CaGeO₃ (C2/c) was studied in r2SCAN meta-GGA, where its formation energy relative to the convex hull equals 14 meV per atom, its E_coh per atom equals 5.42 eV per atom and its density equals 3.98 g/cm3. In the lab, CaGeO3 (perovskite, Pnma) shows a density of 5.17 g/cm³.

the magnesium scandium molybdenum oxide MgSc₂MoO₆ (P1) was studied in r²SCAN+U, where its formation energy relative to the convex hull equals 53 meV per atom and its density equals 4.49 g/cm3.

Within r²SCAN+rVV10, C4H4Li2O6 (P21/c) is found to have a formation energy relative to the convex hull of 128 meV per atom, an E_coh per atom of 4.96 eV per atom and a density of 1.95 g/cm3.

Within r²SCAN+U, CaCoSi4O10 (Ccce) is found to have a formation energy relative to the convex hull of 33 meV per atom and a density of 3.00 g/cm3.

Within r²SCAN+rVV10, NaLiPo (P4/nmm) is found to have a formation energy relative to the convex hull of 0.0 meV per atom, an E_coh per atom of 2.72 eV per atom, a density of 4.97 g/cm3 and a formation energy with SOC of -0.912 eV per atom.

the bismuth gold oxide BiAuO₂ (R3̄m) was studied in r2SCAN meta-GGA, where its formation energy relative to the convex hull equals 140 meV per atom, its E_coh per atom equals 3.57 eV per atom, its density equals 9.87 g/cm3 and its formation energy with SOC equals -0.594 eV per atom.

the rubidium magnesium titanium fluoride RbMgTiF₆ (Imma) was studied in r²SCAN+U, where its formation energy relative to the convex hull equals 13 meV per atom and its density equals 3.26 g/cm3.

Within r²SCAN+rVV10, the potassium magnesium sulfide K₂Mg₃S₄ (P2/c) is found to have a formation energy relative to the convex hull of 20 meV per atom, an E_coh per atom of 3.76 eV per atom and a density of 2.08 g/cm3.

the silver zinc zirconium fluoride Ag₂ZnZr₂F₁₄ (C2/m) was studied in r2SCAN meta-GGA, where its formation energy relative to the convex hull equals 7 meV per atom, its E_coh per atom equals 4.58 eV per atom and its density equals 4.42 g/cm3.

Nb3AtBr7 (P3m1) was studied in r²SCAN+rVV10 (remark: Two compounds that might be among its lowest competing phases, Nb6At11 (structure by analogy, space group Pccn, with 68 atoms in its primitive cell) and Nb12At21Br (structure by analogy, space group Pcc2, with 68 atoms in its primitive cell), went uncalculated, so the energy above the hull may be too low), where its formation energy relative to the convex hull equals 14 meV per atom.

LiGaSiO₄ (R3) was studied in r2SCAN meta-GGA, where its formation energy relative to the convex hull equals 0.0 meV per atom, its E_coh per atom equals 5.52 eV per atom and its density equals 3.45 g/cm3.

NaBaVF6 (P312) was studied in r²SCAN+U, where its formation energy relative to the convex hull equals 26 meV per atom and its density equals 3.66 g/cm3.